GdFeO3-type barium zirconium sulfide, substitutional praseodymium impurity at the barium site (Pr(Ba)) by r2SCAN+rVV10 with HSE06 band edges (remark: 4f levels left out) => transition level above valence band (+1/0) 1.81 eV, transition level below conduction band (+1/0) 0.00 eV
monoclinic K3 Pa1 S6 Sn2 (C2/m), potassium-on-tin antisite (K(Sn)) by DD-RSH-CAM => transition level above valence band (0/-1) 0.02 eV, transition level below conduction band (0/-1) 2.63 eV